Computed values

formula & space group & system & theory & remark & result & lab value \\
\hline
Be2ZnHgS4 & No. 111 & - & N12-SX & without LO-TO splitting & top zone-centre optical mode 558 1/cm & - \\
SiS2 (silicon disulfide) & No. 137 & - & PBEsol, with HSE06's band energies & - & acoustic scattering fraction of the p-type resistivity ρ_ac/ρ (nearest 5%) 5 %; hole momentum relaxation time 9 fs; μ_h along c (tetragonal, trigonal or hexagonal) 0.0 cm² V⁻¹ s⁻¹; μ_h (best axis, full matrix elements) 25 cm² V⁻¹ s⁻¹; p-type Seebeck coefficient magnitude predicted by that model for 10¹⁸ carriers/cm³ 630 μV/K; m*_DOS,h (HSE06 bands) 5.71 m₀ & - \\
Ce2N2S & No. 164 & - & hybrid DFT (HSE06) & - & lowest optical phonon frequency at Γ (imaginary shown as negative) 119.2 1/cm & - \\
KYbW2O8 (KYbW) & No. 15 & - & hybrid DFT (HSE06) & - & computed E_g^dir 4.72 eV & - \\
AgBe2AlO4 & No. 164 & (11-20) slab & r2SCAN+rVV10 & - & surface formation energy 1.6 J m-2 & - \\
SrRh2B2 & No. 70 & - & DFT (r2SCAN) & - & modulus of rigidity 62.9 GPa; elastic modulus 166 GPa; Poisson's ratio ν 0.32; mass density 6.94 g/cm3; bulk modulus of elasticity 151 GPa; A_U 0.58 & - \\
CaS (calcium sulphide) & No. 194 & - & DFT (r2SCAN) & - & modulus of rigidity 40.0 GPa; elastic modulus 98.3 GPa; Poisson's ratio ν 0.23; mass density 2.56 g/cm3; bulk modulus of elasticity 60.3 GPa; A_U 0.17 & CaS (cubic, Fm-3m): density 2.61 g/cm³ (theoretical density); CaS (oldhamite, Fm-3m): bulk modulus 56.7 GPa (XRD under pressure) \\
MgZn2(AsO4)2 & No. 14 & V_Zn center & hybrid DFT (HSE06) & further charges may be stable & (2+/+) charge transition level above the VBM 0.95 eV; (2+/+) charge transition level below the CBM 3.94 eV; (+/0) charge transition level above the VBM 1.07 eV; (+/0) charge transition level below the CBM 3.82 eV; (0/2-) charge transition level above the VBM 1.89 eV; (0/2-) charge transition level below the CBM 3.00 eV & - \\